Simulation summary

Q: What does r2SCAN give for Cs3Pd6Se8 [Amm2]?
A: The unit cell volume (34 atoms) is 1053 Å³.

Task: estimate the LDA result for Ga2TeSe [P-6m2].
Answer: unit cell volume 212.7 Å³, number of formula units Z 2 and volume per atom 26.58 Å³

Task: estimate the r2SCAN result for spinel Sn3N4 [Fd-3m].
Answer: unit cell volume 738.1 Å³ and number of atoms in the cell 56

Task: estimate the r2SCAN result for LiCa2IO6 [R-3].
Answer: unit cell volume (hexagonal axes) 348.9 Å³, number of atoms in the cell 30 and volume per atom 11.63 Å³

Q: What does LDA give for LaY4P5 [R-3m]?
A: The unit cell volume (hexagonal axes) is 670.9 Å³ and the number of formula units Z is 3.

Task: estimate the r2SCAN result for LaNiSiH [P4/nmm].
Answer: unit cell volume (8 atoms) 128.9 Å³

Q: What does r2SCAN+D3(BJ) give for YCuP2Se6 [P-31c]?
A: The unit cell volume (Z = 2) is 487.9 Å³.

Task: estimate the r2SCAN result for Nb2RuGa3 [P63/mmc].
Answer: unit cell volume (Z = 2) 183.0 Å³

Task: estimate the LDA result for Ge2Sn [I41/amd].
Answer: unit cell volume 310.7 Å³ and number of atoms in the cell 12

Q: What does PBEsol give for K4Pt2Te3Se [Cm]?
A: The unit cell volume is 610.7 Å³, the number of formula units Z is 2 and the volume per atom is 30.54 Å³.

Q: What does r2SCAN give for TcN [P63/mmc]?
A: The unit cell volume is 38.32 Å³ and the number of atoms in the cell is 4.

Q: What does PBEsol give for Sr5CaCd4 [P4/mmm]?
A: The unit cell volume is 343.1 Å³, the number of formula units Z is 1 and the volume per atom is 34.31 Å³.